Calculated properties

junction between β-AlIn0.25Ga0.75O3 and β-Al0.5Ga1.5O3 on β-Ga2O3(−201) by a dielectric-dependent hybrid+SOC (remark: this method failed a lab check: barrier for holes) -> band offset VBM(first layer) − VBM(second layer) -0.0242 eV
BaRhAl4Si2 (P4/mmm, no. 123) by r²SCAN -> Im ε_inter at ħω = 3 eV 16, Im ε_inter at ħω = 5 eV 9.0
SmF3 (Pnma, no. 62) by r²SCAN (remark: 4f levels left out) -> theoretical smallest direct gap 8.75 eV
LaBiGeO5 (Pbca, no. 61) by r²SCAN -> m*_DOS (electrons) 0.58 m0, effective conduction band density of states (300 K) 1.1e+19 per cm³, energy difference between the first and second conduction bands 0.29 eV, effective mass of a hole (m*h) 17 m0, density-of-states mass md* for holes 19 m0, NV (300 K) 2.1e+21 per cm³
ZrMoN (P4/nmm) by r²SCAN -> position of the reflectivity dip 570 nm, reflectivity at the dip wavelength 40 %
CaSc5Au6 (Immm, no. 71) by r²SCAN -> color coordinate L* 67, a* value 13, color parameter b* 10, C*ab 16
Ca2PtZn2 (C2/m, no. 12) by r²SCAN -> color coordinate L* 79, a* value -1, color parameter b* 1, C*ab 1
CaAl3 (R-3m, no. 166) by r²SCAN -> ε′(633 nm) -13, dielectric loss factor ε″ at 633 nm wavelength 25
ordered Ga0.25Al0.75As (P3m1, no. 156) by r²SCAN -> mass density 4.09 g/cm³, E_hull (compound itself excluded from the hull) 9 meV per atom, E_coh 3.71 eV/atom
junction between Sr0.5Pb0.5SnO3 and Sr0.5Pb0.5Zr0.75Ti0.25O3 on KTaO3(001) by a dielectric-dependent hybrid+SOC (remark: this method failed a lab check: barrier for electrons) -> band offset CBM(second layer) − CBM(first layer) 0.456 eV
AgV2S4 (P3m1) by r²SCAN+rVV10 -> E_exfol 26.9 meV/Å^2, energy of exfoliation 35 meV per atom, E_exf (lower-energy stacking) 27.4 meV/Å^2, monolayer DOS at EF 0.30 per eV per atom, monolayer work function 5.96 eV
SrMg2Ir4Si4 (I-42m, no. 121) by r²SCAN -> atomic volume 17.9 Å3/atom
bilayer with PtSeS on top of WTe2 by r²SCAN+rVV10 (remark: unreliable, as it has next to no gap) -> interface binding energy 16.4 meV/Å^2, interlayer spacing 3.56 Å, interfacial dipole 0.282 eV
TaMo2O6 (P42/mnm) by HSE06 -> theoretical smallest direct gap 1.25 eV, mass density 7.45 g/cm³, E_hull (compound itself excluded from the hull) 16 meV per atom
Sc4Co3Pt (Pmmm, no. 47) by r²SCAN -> Im ε_inter at ħω = 0.5 eV 11, Im ε_inter at ħω = 0.75 eV 8.6, Im ε_inter at ħω = 1 eV 16, Im ε_inter at ħω = 1.25 eV 17, Im ε_inter at ħω = 1.5 eV 16, Im ε_inter at ħω = 2 eV 18
La4GaSb (C2/c, no. 15) by r²SCAN -> energy above the convex hull 76 meV per atom, E_coh 4.23 eV/atom, mass density 6.56 g/cm³, DFT+SOC formation energy -0.715 eV/atom
Ti4PSe5 (C2/m, no. 12) by r²SCAN (remark: metallic, and in good metals electrons carry most of the heat) -> ratio of bulk modulus to shear modulus 1.46, compressional wave velocity 5.07 km s⁻¹, shear sound velocity 3.03 km s⁻¹, mean sound velocity vm 3.36 km s⁻¹, Debye temperature θD 369 K, κph,min 0.84 W m⁻¹ K⁻¹
scheelite-type CaSeO4, holes by r²SCAN+SOC (remark: The holes are so heavy that they may hop rather than move in bands, which the calculation assumes) -> (PF/τ)_max (300 K) 19 ×10¹⁰ W/(m K² s), (PF/τ)_max (600 K) 21 ×10¹⁰ W/(m K² s), (PF/τ)_max (900 K) 22 ×10¹⁰ W/(m K² s)
AuAg2Sn (P3m1, no. 156) by PBEsol -> ΔHf 0.06 eV/atom
amorphous Hf56Al35La9 oxide by r²SCAN (remark: a learned potential made the glass) -> zero-frequency dielectric constant 15.840
monoclinic Lu4Al2O9, Cl interstitial defect (Cl(i)) by r²SCAN -> relaxation volume of one Cl interstitial 8.7 Å³, change in total magnetic moment of the cell on adding one Cl atom 1 Bohr magnetons
Ca4Mg4Fe3H22 (P-43m) by r²SCAN -> largest component of the Pockels tensor 2.27 pm/V, largest product of the cubed refractive index and the Pockels coefficient 20.6 pm/V, highest n³r normalized by the relative permittivity in the field direction 1.43 pm/V, optical index n 2.086
K2Na2NpO4 (C2/m) by r²SCAN+U -> mean atoms-in-molecules (AIM) basin volume for K 20.6 Å³, mean atoms-in-molecules (AIM) basin volume for Na 9.4 Å³, mean atoms-in-molecules (AIM) basin volume for Np 17.4 Å³, mean atoms-in-molecules (AIM) basin volume for O 18.7 Å³
melt-quenched amorphous O0.6667Ti0.3333, N interstitial defect (N(i)), arithmetic mean over sites by HSE06 (remark: this method failed its lab check; a learned potential made the glass) -> (0/3-) defect level above the top of the valence band 3.04 eV, (0/3-) defect level below the bottom of the conduction band 1.20 eV
Fe7PtNi6 (P4/mmm, no. 123) by r²SCAN -> DOS near EF (about ±0.4 eV) 0.624 states/eV per atom, spin polarisation near the Fermi level -55.02 %, maximum local spin moment 2.938 Bohr magnetons
HfO2 (Pbcn) by r²SCAN, without spin-orbit coupling, over all directions -> electron effective mass m* 1.06 m0
K2CaMgBi2 (P-4m2, no. 115) by r²SCAN+rVV10 -> shortest Ca–Bi bond length 3.11 Å, shortest Mg–Bi bond length 3.11 Å, shortest K–Bi bond length 3.63 Å
Rb2MgPu3O12 (R-3m, no. 166) by r²SCAN -> electron effective mass m* 25.00 m0
SnGe7Se8 (Pm), In substituting for Ge (site 5 of 7), 1 in 14 by r²SCAN+rVV10 -> cell length a 9.172 Å, cell parameter along the b axis 3.834 Å, lattice parameter c 10.98 Å, average bond length at the dopant site (3 nearest neighbors) 2.776 Å, change in average atomic volume 0.309 %
CdS (P63mc, no. 186), (11-20) slab by r²SCAN+rVV10 -> surface ionization potential (IP) 6.25 eV [lab value: CdS (phase not stated): surface ionisation energy 7.26 eV (photothreshold)]
Ra2ZrTiO6 (Fm-3m) by r²SCAN -> electric field gradient Vzz at Ra 0.00 ×10²¹ V/m², electric field gradient Vzz at Zr 0.00 ×10²¹ V/m², electric field gradient Vzz at Ti 0.00 ×10²¹ V/m², electric field gradient Vzz at O 1.84 ×10²¹ V/m², electric field gradient asymmetry η at the oxygen nucleus 0.00, O quadrupolar coupling magnitude 1.14 MHz
α-Si3N4, Ca-for-Si substitution (Ca(Si)), Wyckoff position 6c at (0.08, 0.51, 0) by DD-RSH-CAM (remark: further charges may be stable) -> (-/2-) defect level above the top of the valence band 3.62 eV, (-/2-) defect level below the bottom of the conduction band 3.68 eV